r2SCAN+rVV10 gives K4Ce3MnSe8 (R-3m) a states at the Fermi level per eV per atom of its element (Ce 5d) of 0.007, a states at the Fermi level per eV per atom of its element (Ce 4f) of 4.74, a states at the Fermi level per eV per atom of its element (Mn 3d) of 0.003 and a states at the Fermi level per eV per atom of its element (Se 4p) of 0.004. r2SCAN predicts that Zr4PdZn (I422) has a states at the Fermi level per eV per atom of its element (Zr 4d) of 1.13, a states at the Fermi level per eV per atom of its element (Pd 4d) of 0.15 and a states at the Fermi level per eV per atom of its element (Zn 3d) of 0.024. r2SCAN+rVV10 predicts that Y10Bi3Sb3 (P-62m) has a states at the Fermi level per eV per atom of its element (Y 4d) of 0.83, a states at the Fermi level per eV per atom of its element (Bi 6s) of 0.006, a states at the Fermi level per eV per atom of its element (Bi 6p) of 0.071, a states at the Fermi level per eV per atom of its element (Sb 5s) of 0.006 and a states at the Fermi level per eV per atom of its element (Sb 5p) of 0.066. r2SCAN predicts that Mg2Ni6BC (Fm-3m) has a states at the Fermi level per eV per atom of its element (Ni 3d) of 0.96, a states at the Fermi level per eV per atom of its element (B 2p) of 0.51 and a states at the Fermi level per eV per atom of its element (C 2p) of 0.56. r2SCAN gives CaBiO3 (R-3) a states at the Fermi level per eV per atom of its element (Ca 3d) of 0.028, a states at the Fermi level per eV per atom of its element (Bi 6s) of 0.17, a states at the Fermi level per eV per atom of its element (Bi 6p) of 0.011 and a states at the Fermi level per eV per atom of its element (O 2p) of 0.15. r2SCAN gives Ca3RhZn (Pmmn) a states at the Fermi level per eV per atom of its element (Ca 3d) of 0.37, a states at the Fermi level per eV per atom of its element (Rh 4d) of 0.25 and a states at the Fermi level per eV per atom of its element (Zn 3d) of 0.006. r2SCAN gives GdRuIrSi2 (I-4m2) a states at the Fermi level per eV per atom of its element (Gd 5d) of 0.45, a states at the Fermi level per eV per atom of its element (Gd 4f) of 0.038, a states at the Fermi level per eV per atom of its element (Ru 4d) of 0.36, a states at the Fermi level per eV per atom of its element (Ir 5d) of 0.20 and a states at the Fermi level per eV per atom of its element (Si 3p) of 0.13. r2SCAN predicts that ZrNb2P (Cmcm) has a states at the Fermi level per eV per atom of its element (Zr 4d) of 0.41, a states at the Fermi level per eV per atom of its element (Nb 4d) of 0.53 and a states at the Fermi level per eV per atom of its element (P 3p) of 0.045. r2SCAN predicts that TiPd2Al3 (P4/mmm) has a states at the Fermi level per eV per atom of its element (Ti 3d) of 0.98, a states at the Fermi level per eV per atom of its element (Pd 4d) of 0.19 and a states at the Fermi level per eV per atom of its element (Al 3p) of 0.23. r2SCAN gives MgNi (Pm-3m) a states at the Fermi level per eV per atom of its element (Ni 3d) of 0.29. r2SCAN gives HfCuIn2 (P4/mmm) a states at the Fermi level per eV per atom of its element (Hf 5d) of 0.75, a states at the Fermi level per eV per atom of its element (Cu 3d) of 0.099, a states at the Fermi level per eV per atom of its element (In 5s) of 0.013 and a states at the Fermi level per eV per atom of its element (In 5p) of 0.14. r2SCAN predicts that NiIr2 (Cm) has a states at the Fermi level per eV per atom of its element (Ni 3d) of 1.29 and a states at the Fermi level per eV per atom of its element (Ir 5d) of 0.88. r2SCAN predicts that MgFe4Rh5 (P4/mmm) has a states at the Fermi level per eV per atom of its element (Fe 3d) of 0.71 and a states at the Fermi level per eV per atom of its element (Rh 4d) of 0.18. r2SCAN predicts that MnPd3Au2 (Cmmm) has a states at the Fermi level per eV per atom of its element (Mn 3d) of 0.12, a states at the Fermi level per eV per atom of its element (Pd 4d) of 0.29 and a states at the Fermi level per eV per atom of its element (Au 5d) of 0.11. r2SCAN predicts that Mg9In2Ga (P4/mmm) has a states at the Fermi level per eV per atom of its element (In 5s) of 0.066, a states at the Fermi level per eV per atom of its element (In 5p) of 0.70, a states at the Fermi level per eV per atom of its element (Ga 4s) of 0.055 and a states at the Fermi level per eV per atom of its element (Ga 4p) of 0.72. r2SCAN gives NiPd2Se4 (C2/m) a states at the Fermi level per eV per atom of its element (Ni 3d) of 0.63, a states at the Fermi level per eV per atom of its element (Pd 4d) of 0.36 and a states at the Fermi level per eV per atom of its element (Se 4p) of 0.46.